{"compound": "platinum ditelluride", "space_group": "P-3m1", "method": "vdW-DF-cx", "mass per unit volume [g/cm^3]": 10.18, "energy above the convex hull of competing phases [meV atom⁻¹]": -74, "electronic density of states at the Fermi level N(E_F) [per eV per atom]": 0.46, "expt.": "density 10.16 g/cm³ (moncheite)"}
{"compound": "Ca3Y5Ni4Si8", "space_group": "Pm", "method": "r2SCAN meta-GGA", "mass per unit volume [g/cm^3]": 4.44, "cohesive energy [eV per atom]": 4.91, "electronic density of states at the Fermi level N(E_F) [per eV per atom]": 0.32}